First-principles data

r2SCAN meta-GGA run on wurtzite BeS in P63mc finished: volume of the unit cell (4 atoms) = 57.98 Å³
r²SCAN+U+rVV10 run on Cu5IrCl12 in C2/m finished: volume of the unit cell (36 atoms) = 744.8 Å³, volume per atom = 20.69 Å³